| Crystal | Symmetry | Theory | Remark | Result |
|---|---|---|---|---|
| MnO4Ti | Pmn21 | HSE06 hybrid DFT | not the ground state | total spin moment 3.0 μB per formula unit |
| digallium trisulfide | C2/m | r2SCAN+rVV10 | - | net moment 0.00 μB/formula unit |
| AgFe2Ni3 | P4/mmm | DFT (PBEsol) | another spin order may be lower | total magnetic moment 6.86 μB/formula unit |
| RuCoPbO6 | P312 | HSE06 hybrid DFT | - | net magnetic moment 3.00 μB/formula unit |
| CrMn2Ga | Fm-3m | r2SCAN-L | doubtful | net moment 3.83 μB per formula unit |
| BiMnO6Sr2 | Fm-3m | PBE+U | - | magnetic moment per formula unit 0.00 μB |
| HO8V4 | Pm | r2SCAN meta-GGA | - | total spin moment per formula unit 5.00 μB |
| Rb2AgU3Se8 | Cm | r2SCAN+rVV10 | - | magnetic moment 5.00 μB per formula unit |